Computed values

When MgTe (F-43m) is calculated with PBEsol, with HSE06's band energies, the ρ_acoustic/ρ_total for holes, to the nearest 5% is 20 %, the momentum relaxation time τm for holes is 19 fs, the μp along the axis of maximum hole mobility, from full matrix elements is 38 cm2/V·s, the magnitude of the Seebeck coefficient at a hole concentration of 10¹⁸ cm⁻³ in that model is 490 μV K⁻¹, the hole density-of-states effective mass (HSE06 bands) is 1.42 m_0 and the weighted hole mobility μ(m*_DOS/me)^(3/2) is 64 cm2/V·s.